Calculated properties

## Au10In3 (space group P6_3/m)
r²SCAN results
avg. Bader charge (Au): -0.28 e
avg. Bader charge (In): 0.95 e